When BeSiO3 (space group P21) is calculated with r2SCAN+rVV10, the cell volume (Z = 2) is 104.5 Å³ and the volume per atom is 10.45 Å³.
When tetragonal HfAgGa2 (space group P4/mmm) is calculated with HSE06, the cell volume (4 atoms) is 69.59 Å³.